Computed values

[r2SCAN] CsLiIrF6 (cesium lithium iridium fluoride) (P312): dNN(Ir–F) = 1.95 Å, dNN(Li–F) = 2.05 Å, dNN(Cs–F) = 2.96 Å
[r²SCAN+rVV10] Cd4MnTe5 (I-4): dNN(Mn–Te) = 2.72 Å, dNN(Cd–Te) = 2.82 Å
[r2SCAN] PbAuAsO4 (P2/c): dNN(As–O) = 1.69 Å, dNN(Au–O) = 2.04 Å, dNN(Pb–O) = 2.38 Å
[r2SCAN] Cs3Ca(AsO4)2 (C2/m): dNN(As–O) = 1.69 Å, dNN(Ca–O) = 2.36 Å, dNN(Cs–O) = 2.95 Å
[r2SCAN] Ca2Ga6Al intermetallic (P-3m1): Ga–Ga nearest-neighbor distance = 2.63 Å, dNN(Ga–Al) = 2.68 Å, dNN(Ca–Ga) = 3.16 Å
[r2SCAN] Ga2GeO5 (Pnnm): dNN(Ge–O) = 1.74 Å, dNN(Ga–O) = 1.89 Å
[r2SCAN] SrGa2P2 (strontium gallium phosphide) (P2/m): Ga–Ga nearest-neighbor distance = 2.40 Å, dNN(Ga–P) = 2.41 Å, dNN(Sr–P) = 2.99 Å
[r²SCAN+U] Dy2VO5 (dysprosium vanadium oxide) (P21/c): dNN(V–O) = 1.76 Å, dNN(Dy–O) = 2.23 Å